Simulation summary

Cd2In2O5 in R3m was studied in DFT-HSE06, where its theoretical direct band gap equals 1.602 eV. Within LAK, PbTi2SiO6 in Fm-3m (external pressure of 8 GPa) is found to have a theoretical direct band gap of 2.079 eV. Within DFT-HSE06, CsH2N in Cm (biaxial ε_∥ = +1%, (100) plane) is found to have a theoretical direct band gap of 3.150 eV, an E(ε) − E(0) of 0.058 meV per atom and a mean in-plane stress (negative in compression) of 0.155 GPa. Sb2Ge2O7 in C2/m (external pressure of 12 GPa) was studied in DFT-HSE06, where its theoretical direct band gap equals 2.614 eV. Sc3InN4 in I4/mmm (at 3 GPa) was studied in HLE17, where its theoretical direct band gap equals 1.064 eV. Cs2SrF4 in I4/mmm (biaxial ε_∥ = +0.5%, (001) plane) was studied in HISS+SOC, where its theoretical direct band gap equals 8.636 eV, its E(ε) − E(0) equals 0.256 meV per atom and its mean in-plane stress (negative in compression) equals 0.337 GPa. Within DD-RSH-CAM, RbBrF2 in R-3m is found to have a theoretical direct band gap of 7.905 eV. LiTiCoSn in F-43m was studied in DD-r2SCANH, where its theoretical direct band gap equals 1.880 eV.